Computed values

tetragonal SrAgO2 in P4/mmm, no. 123, +1.6% uniaxial deformation along [001] | GGA-PBEsol | mean density of states in a window of roughly ±0.2 eV centred on E_F 0.154 states/eV per atom | ⟨v_F⟩ 8.282 10⁵ m/s | strain energy 1.511 meV per atom | uniaxial stress (+ tensile, − compressive) 2.063 GPa